Task: estimate the LDA+SOC result for PoO2 in Fm-3m.
Answer: volume of the conventional unit cell 159.4 Å³ and number of formula units Z 4

Q: What does DFT-PBEsol give for AgCdPS4 in C2?
A: The volume of the conventional unit cell is 328.2 Å³, the number of atoms in the cell is 14 and the volume per atom is 23.44 Å³.

Task: estimate the DFT-r2SCAN result for ordered Sn0.1Ge0.1Si0.8 in Cm.
Answer: unit cell volume 432.5 Å³, number of atoms in the cell 20 and volume per atom 21.62 Å³

Task: estimate the DFT-r2SCAN result for Ba4Sr5B6N12 in P-43m.
Answer: unit cell volume (27 atoms) 477.9 Å³

Task: estimate the DFT-HSE06 result for Hg2Cu3S3Te2 in R3m.
Answer: conventional cell volume (hexagonal axes, Z = 3) 697.9 Å³ and volume per atom 23.26 Å³

Q: What does r2SCAN+rVV10 give for Si3PCl in Pmn21?
A: The cell volume (10 atoms) is 220.4 Å³.

Q: What does MS1 give for In2Ga2P3Bi in Cmm2?
A: The cell volume V (Z = 2) is 412.5 Å³.

Q: What does DFT-r2SCAN give for CoPtNi2Si4 in Pm?
A: The unit cell volume is 100.9 Å³, the number of atoms in the cell is 8 and the volume per atom is 12.61 Å³.